| Compound | Space group | Theory | K0 [GPa] |
|---|---|---|---|
| Ti2ZrSi2 | P4/mbm, no. 127 | DFT (PBEsol) | 146 |
| IrMoSr | P4/nmm, no. 129 | HSE12s | 77 |
| RhRuCaAs2 | I-4m2, no. 119 | DFT (r2SCAN) | 78 |
| YScTl2Te4 | P2/m | PET-OMAD-S (machine-learned potential) | 36 |
| SnPd3Mn2 | C2/m, no. 12 | DFT (r2SCAN) | 138 |
| ScGaInP3 | P6_3mc, no. 186 | DFT (PBEsol) | 70 |
| NiPd4 | I4/mmm, no. 139 | DFT (PBEsol) | 205 |
| Ag16RuCo | C2/m, no. 12 | MACE-MPA-0 (machine-learned potential) | 92 |
| HfTa2CrC3 | R3m | PET-OMat-S (machine-learned potential) | 230 |
| Sn3PdLa2 | Cm, no. 8 | DFT (r2SCAN) | 69 |
| BaPr2In2O7 | P42/mnm | DFT (r2SCAN) | 139 |
| SnAgLa2 | P2_1/m, no. 11 | DFT (r2SCAN) | 53 |